Simulation summary

Q: What does r²SCAN give for MgPtSn (space group P63mc)?
A: The intermediate-to-maximum principal plasma frequency ratio is 0.91, the solar absorption efficiency of a flat surface is 33 %, the visible light transmission (VLT) at 10 nm film thickness is 38 %, the Q$_{LSP}$ (−ε′/ε″) at 633 nm is 0.76, the optical reflectivity at a wavelength of 633 nm is 56 % and the 633 nm reflectivity contrast between light polarizations is 24 points.

Task: estimate the Boltzmann equation in r2SCAN, with Fe's mass set to 140 result for Ga$_3$Fe$_2$N$_5$ (space group I$\bar{4}$m2, #119) (temperature: 300, mass of: Fe, mass: 140.0) (remark: without scattering by spins).
Answer: κ$_l$,b (300 K, BTE, r2SCAN, mass substitution on one element) 77.83 W m-1 K-1 and c-axis lattice thermal conductivity at 300 K from the Boltzmann transport equation in r2SCAN with the atomic mass of one element altered 49.74 W m-1 K-1

Task: estimate the r2SCAN+rVV10 result for MgCaK$_2$As$_2$ (space group P$\bar{4}$m2, #115).
Answer: mean Bader basin volume V$_{Bader}$ of K 24.4 Å³, mean Bader basin volume V$_{Bader}$ of Ca 14.5 Å³, mean Bader basin volume V$_{Bader}$ of Mg 8.3 Å³ and mean Bader basin volume V$_{Bader}$ of As 52.2 Å³

Task: estimate the r²SCAN result for Cu2In (space group Fd-3m).
Answer: V/N 14.6 Å^3/atom

Task: estimate the r2SCAN+rVV10 result for RhZnF$_6$ (space group R$\bar{3}$, #148) (under biaxial strain of +0.8% in the (0001) plane).
Answer: magnetic moment 0.12 μB/atom

Task: estimate the GAM result for InTlK$_2$I$_4$ (space group P2/m, #10) (remark: doubtful: it includes the strain energy of another functional's geometry).
Answer: heat of formation -1.12 eV atom⁻¹

Q: What does HSE give for tin substituting for hafnium complexed with strontium substituting for hafnium in monoclinic HfO$_2$ (remark: some electrons of Sn_Hf–Sr_Hf(-4) may be the host's own; shallow levels aren't counted)?
A: The most negative stable charge state is -4 e.

Q: What does r²SCAN give for Al$_5$Au$_6$Mg (space group Cmmm, #65)?
A: The main component V$_{zz}$ of the EFG tensor at Mg is -0.18 ×10²¹ V/m², the EFG asymmetry parameter η at the Mg site is 0.44, the Mg quadrupolar coupling constant C$_Q$ (absolute value) is 0.887 MHz and the highest-frequency Mg NQR line is 0.257 MHz.

Task: estimate the r2SCAN+rVV10 result for glassy zinc gallium silicon oxide (Ga/(Zn+Ga+Si) = 0.32, Si/(Zn+Ga+Si) = 0.1) (remark: a learned potential made the glass; this method failed its lab check; its conductivities tend to be low).
Answer: 100 K thermal conductivity by the Allen-Feldman (AF) method 0.448 W m-1 K-1, 150 K thermal conductivity by the Allen-Feldman (AF) method 0.571 W m-1 K-1, 200 K thermal conductivity by the Allen-Feldman (AF) method 0.649 W m-1 K-1, 250 K thermal conductivity by the Allen-Feldman (AF) method 0.701 W m-1 K-1, 400 K thermal conductivity by the Allen-Feldman (AF) method 0.780 W m-1 K-1 and 500 K thermal conductivity by the Allen-Feldman (AF) method 0.804 W m-1 K-1

Q: What does r2SCAN + spin-orbit coupling give for Cr$_2$Ba$_3$S$_6$ (space group R$\bar{3}$c, #167)?
A: The magnetic anisotropy energy density is -0.16 MJ/m³ and the E$_{MAE}$ is -0.13 meV per magnetic atom.

Task: estimate the AM05 result for Cu2ZnTiS4 (space group I-42m).
Answer: frequency of the lowest Γ-point optical mode (negative values denote imaginary frequencies) 66.38 cm-1

Task: estimate the r2SCAN+rVV10 result for Cd$_3$Te$_2$O$_6$Cl$_2$ (space group C2/m, #12).
Answer: average Bader charge of Cd 1.36 e, average Bader charge of Te 2.28 e, average Bader charge of Cl -0.70 e and average Bader charge of O -1.20 e